formula, space group, functional, result
LaCu2GaSi, P4/nmm, r2SCAN, stiffness matrix element C11 193 GPa; stiffness matrix element C12 41.1 GPa; stiffness matrix element C13 77.1 GPa; stiffness matrix element C33 155 GPa; stiffness matrix element C44 77.8 GPa; stiffness matrix element C66 52.0 GPa
HfCa₄N₄, P1̄, r2SCAN, stiffness matrix element C44 31.8 GPa; stiffness matrix element C55 41.5 GPa; stiffness matrix element C66 50.9 GPa; stiffness matrix element C14 -5.5 GPa; stiffness matrix element C15 -10.8 GPa; stiffness matrix element C16 -4.6 GPa
Re₃NiLa₅O₁₆, P1̄, r2SCAN+U, stiffness matrix element C45 5.4 GPa; stiffness matrix element C46 3.5 GPa; stiffness matrix element C56 3.8 GPa
RuRhCa₂O₆, P2₁/c, r2SCAN, stiffness matrix element C11 262 GPa; stiffness matrix element C12 172 GPa; stiffness matrix element C13 104 GPa; stiffness matrix element C22 303 GPa; stiffness matrix element C23 110 GPa; stiffness matrix element C33 345 GPa